Pb3V4O3F19 in #9 / r2SCAN+U / effective density of states for holes at T = 300 K: 8.1e+20 cm⁻³ / energy separation to the next valence band of the same spin: 0.00 eV / energy distance to the opposite-spin VBM: 1.77 eV
BaMnAsF in #129 / DFT (r2SCAN) (remark: without LO-TO splitting) / highest optical phonon frequency at Γ: 273 1/cm
Cr2VO6 in #60 / r2SCAN+U / average Bader volume per Cr atom: 7.2 Å^3 / average Bader volume per V atom: 6.2 Å^3 / average Bader volume per O atom: 10.9 Å^3
Ti4NiAg in #123 / DFT (r2SCAN) / E_f: -0.16 eV atom⁻¹
Y2ZnO4(0 0 1) slab in #12, O-terminated, with Y beneath / DFT (r2SCAN) / displacement of surface oxygen atoms away from the middle of the slab: -0.08 Å
ZnZrNb2O8 in #3 / r2SCAN shifted to the HSE06 gap / E_onset (direct absorption, α = 1/μm): 4.96 eV / calculated E_onset − Eg: 0.10 eV / E_onset (direct absorption, α = 10/μm): 5.20 eV / direct-transition absorption coefficient α(589 nm): 0.00 per μm / maximum theoretical PV efficiency for a 0.5-micrometer-thick absorber (direct absorption only): 0.0 %
B0.733Ni0.267As in #216, random alloy / DFT (r2SCAN) / mean abs. μ_spin in Ni spheres: 0.06 Bohr magnetons
InGeF3 in #8 / r2SCAN+rVV10 / electric field gradient Vzz at In: -10.2 ×10²¹ V/m² / asymmetry parameter of the electric field gradient at In: 0.39 / In quadrupolar coupling magnitude: 190 MHz / In NQR frequency ν_NQR (highest line): 31.3 MHz / electric field gradient Vzz at Ge: -18.6 ×10²¹ V/m² / asymmetry parameter of the electric field gradient at Ge: 0.13